PdBi in P63/mmc | MS2 | unit cell volume (Z = 2): 88.35 Å³
NaMg2AlS4 in I-42m | MACE-MPA-0 (machine-learned potential) | unit cell volume: 368.6 Å³ | number of atoms in the cell: 16 | volume per atom: 23.04 Å³
tetragonal Na₃AsS₄ in P4̄2₁c | r2SCAN meta-GGA | unit cell volume: 352.5 Å³ | number of atoms in the cell: 16
LaCuGeO in P4/nmm | r2SCAN meta-GGA | unit cell volume (Z = 2): 144.7 Å³
tetragonal AuAgSn in P4/nmm | DFT (PBEsol) | unit cell volume: 118.6 Å³ | number of atoms in the cell: 6
triclinic ScPS₄ in P1̄ | PET-OMat-S+D3(BJ) (machine-learned potential) | unit cell volume (12 atoms): 254.0 Å³
triclinic Li₂₅Zr₁₂CN₂₃ in P1 | r2SCAN meta-GGA | unit cell volume (Z = 1): 612.4 Å³ | volume per atom: 10.04 Å³
cubic Ti₃Sb | r2SCAN meta-GGA | unit cell volume (Z = 2): 142.8 Å³ | volume per atom: 17.85 Å³
C13H6F4O4S in P212121 | SevenNet-0+D3(BJ) (machine-learned potential) | unit cell volume: 1216 Å³ | number of atoms in the cell: 112
fluorite-type SrBr₂ | DFT-LDA | unit cell volume: 374.2 Å³ | number of formula units Z: 4 | volume per atom: 31.18 Å³
rhombohedral ordered Cd₀.₅Zn₀.₅Te in R3m | r2SCAN+rVV10 | unit cell volume (hexagonal axes, 12 atoms): 375.6 Å³
Cd5Be3S7Te in Cm | MACE-MPA-0 (machine-learned potential) | unit cell volume (Z = 2): 708.5 Å³ | volume per atom: 22.14 Å³
triclinic Cd₂MgZn₃O₆ in P1 | r2SCAN meta-GGA | unit cell volume (12 atoms): 159.2 Å³
1T-HfSe2 in P-3m1 | SevenNet-0+D3(BJ) (machine-learned potential) | unit cell volume: 72.29 Å³ | number of atoms in the cell: 3 | volume per atom: 24.10 Å³
Al2Te3 in P3m1 | r2SCAN+rVV10 | unit cell volume: 148.8 Å³ | number of formula units Z: 1
tetragonal Ga₃PAs₂ in I4̄m2 | CHGNet 0.3.0 (machine-learned potential) | unit cell volume: 270.8 Å³ | number of formula units Z: 2
Rh6Zn3Al2Ga in Cmmm | r2SCAN meta-GGA | unit cell volume: 318.2 Å³ | number of atoms in the cell: 24
thomsenolite (NaCaAlF₆·H₂O) | r2SCAN meta-GGA | unit cell volume (Z = 4): 488.6 Å³ | volume per atom: 10.18 Å³
calcium ferrite-type SrSc₂O₄ | HSE06 hybrid DFT | unit cell volume (Z = 4): 347.8 Å³ | volume per atom: 12.42 Å³
TlBaF5 in R-3 | r2SCAN meta-GGA | unit cell volume (hexagonal axes, 126 atoms): 2005 Å³
tetragonal ordered In₀.₂₅Ga₀.₇₅Sb in P4̄m2 | LAK | unit cell volume (8 atoms): 258.8 Å³
rhombohedral Ta₂In₂C in R3̄m | DFT (PBEsol) | unit cell volume (hexagonal axes): 257.3 Å³ | number of atoms in the cell: 15 | volume per atom: 17.15 Å³
tetragonal PtPd₂ in I4/mmm | EAM (force field) | unit cell volume (Z = 2): 88.10 Å³ | volume per atom: 14.68 Å³
monoclinic Rb₂Ag₂HfTe₄ in C2/m | DFT (PBEsol) | unit cell volume: 549.7 Å³ | number of formula units Z: 2
luzonite-type In₀.₂₅Ga₀.₇₅P | DFT (PBEsol) | unit cell volume (8 atoms): 170.7 Å³
tetragonal FeGe₂N₄ in I4̄2d | r2SCAN meta-GGA | unit cell volume (28 atoms): 325.4 Å³
NaCu3O2 in P2 | r2SCAN meta-GGA | unit cell volume: 171.1 Å³ | number of atoms in the cell: 12
tetragonal Ca₂MgRh₄Sb₃ in P4̄m2 | r2SCAN meta-GGA | unit cell volume (Z = 1): 205.5 Å³
orthorhombic H₅IO₃ in Pna2₁ | r2SCAN+D4 | unit cell volume: 515.9 Å³ | number of formula units Z: 4
trigonal MgBeSe₂ in P3m1 | MS2 | unit cell volume (4 atoms): 85.95 Å³ | volume per atom: 21.49 Å³
monoclinic Sr₂SeSO₂ in Cm | SevenNet-0 (machine-learned potential) (remark: doubtful: the cells may differ in a second way, such as a distortion that only some of them made, so their differences needn't come from the stated change) | unit cell volume (12 atoms): 277.2 Å³ | volume per atom: 23.10 Å³
Pb3Cl2Br4 in P-3m1 | rev-vdW-DF2 (remark: doubtful: it relaxed to a cell whose proportions differ from the given one's by over 8%) | unit cell volume: 303.4 Å³ | number of formula units Z: 1 | volume per atom: 33.71 Å³